Compound & Functional & Remark & Result \\
\hline
film of Zr3Ir on GaN(10-10) & r²SCAN with HSE06 band edges & this method failed its lab check & E_c − E_F at the interface 0.94 eV; E_F − E_v at the interface 2.21 eV \\
film of ScPd2Ga on Si(001) & r²SCAN with HSE06 band edges & this method failed its lab check & E_c − E_F at the interface 0.36 eV; E_F − E_v at the interface 0.76 eV \\
TiGe2(111) (Fddd)/CaO(100) (Fm-3m) & r²SCAN+rVV10 with HSE06 band edges & this method failed a lab check: a barrier's change between two metals on one substrate & E_c − E_F at the interface 2.80 eV; E_F − E_v at the interface 2.51 eV \\
HfSi2(021) (Cmcm)/AlAs(110) (F-43m) & r²SCAN+rVV10 with HSE06 band edges & this method failed a lab check: a barrier's change between two metals on one substrate & E_c − E_F at the interface 0.51 eV; E_F − E_v at the interface 1.47 eV \\
film of CoSi on InAlAs2(001) & r²SCAN with HSE06 band edges & this method failed a lab check: a barrier's change between two contacts on one III–V crystal; this method failed a lab check: a barrier's change between two nitrides or other such compounds on Si or Ge & E_c − E_F at the interface 0.68 eV; E_F − E_v at the interface 0.68 eV \\
Sb(0001) bonded to Al2O3(01−12) (corundum type) & r²SCAN+rVV10 with HSE06 band edges & - & E_c − E_F at the interface 4.83 eV \\
film of Sr on Si(001) & r²SCAN with HSE06 band edges & - & E_c − E_F at the interface 0.14 eV; E_F − E_v at the interface 0.98 eV \\
TaN(10-10) (P-6m2)/OsP2(101) (Pnnm), lattice match 2 & r²SCAN+rVV10 with HSE06 band edges & this method failed a lab check: a barrier's change between two metals on one substrate & E_c − E_F at the interface 0.162 eV; E_F − E_v at the interface 1.21 eV \\
P63/mmc Zr(0001) on Cc Ga2S3(010) & r²SCAN+rVV10 with HSE06 band edges & this method failed a lab check: a barrier's change between two metals on one substrate & E_c − E_F at the interface 1.39 eV; E_F − E_v at the interface 1.59 eV \\
film of CrB on Ga2AsP(001) & r²SCAN with HSE06 band edges & this method failed its lab check & E_c − E_F at the interface 1.20 eV; E_F − E_v at the interface 0.61 eV \\
MoC(10-10) (P-6m2)/Li2S(111) (Fm-3m) & r²SCAN+rVV10 with HSE06 band edges & this method failed a lab check: a barrier's change between two metals on one substrate & E_c − E_F at the interface 3.46 eV; E_F − E_v at the interface 0.86 eV \\
film of YIr on GaAs(001) & r²SCAN with HSE06 band edges & this method failed its lab check & E_c − E_F at the interface 0.38 eV; E_F − E_v at the interface 0.85 eV \\